compound  symmetry  method  remark  formation energy referenced to the Cmcm phases of BaZnO$_{2}$ and SrZnO$_{2}$ [meV/atom]
orthorhombic Zn$_{2}$SrBaO$_{4}$  Amm2  MS1  doubtful: the cell and its end members may not have kept one structure  8.128